DFT results

## CoNi<sub>4</sub>Al<sub>5</sub> [#156]
LDA results
remark: another spin order may be lower
total magnetic moment per formula unit: 0.95 μB

## TiCo [#221]
LDA results
remark: doubtful
magnetic moment: 0.22 μB per formula unit

## LuBeGe [#187]
r2SCAN+rVV10 results
net magnetic moment: 0.00 μB/formula unit

## TaCo4Be3 [P4/mmm]
r2SCAN results
magnetic moment per formula unit: 0.00 μB

## Ba<sub>4</sub>MnZn<sub>3</sub>Ge<sub>4</sub> [#121]
PBEsol results
remark: another spin order may be lower
net moment: 4.38 μB per formula unit

## Ac<sub>2</sub>HgCd [#225]
r2SCAN results
remark: the magnetic order is undecided
magnetic moment: 0.42 μB/formula unit

## Li7VO6 [R3]
PBE+U results
net moment: 0.00 μB per formula unit

## YBi [#187]
r2SCAN results
magnetic moment per formula unit: 0.00 μB